Calculated properties

CaCdO2 (R-3m) was studied in r2SCAN+rVV10, where its total magnetic moment per formula unit equals 0.00 μB.

GaLiZn2 (Fm-3m) was studied in r2SCAN meta-GGA, where its net magnetisation equals 0.00 μB per formula unit.

MnSb2Sr (P4/nmm) was studied in DFT-LDA, where its net magnetisation equals 0.00 μB per formula unit.

Within r2SCAN+D4, HgIBr (P21/m) is found to have a net moment per formula unit of 0.00 μB.

Fe2PSi (P21) was studied in r2SCAN meta-GGA, where its total magnetization per formula unit equals 1.01 μ_B.

N6UY5 (C2/m) was studied in GGA-PBEsol, where its magnetic moment equals 0.00 μB/formula unit.

Co2MnPdV4 (I4/mmm) was studied in r2SCAN meta-GGA (remark: doubtful; another spin order may be lower), where its total spin moment per formula unit equals 6.27 μB.

Hf15RhC8N8 (P1) was studied in r2SCAN meta-GGA, where its total spin moment equals 0.00 μB per formula unit.